We ran r2SCAN+DMFT at 600 K, paramagnetic, with an assumed rate for phonons on tetragonal O6 Rh2 V1 in P4_2/mnm (double counting: following, bands: r2scan, kelvin: 600) (remark: with mostly assumed scattering) and found that its DMFT Seebeck coefficient at 600 K is 33 μV/K.